Calculated properties

Fe3Al (Fm-3m), +2% biaxial strain in the (111) plane
functional: DFT-PBEsol
atomic orbital magnetic moment (most magnetic element): 0.057 Bohr magnetons
strain energy E$_{s}$: 11.46 meV/atom
mean in-plane stress σ$_{∥}$ (positive = tensile): 8.229 GPa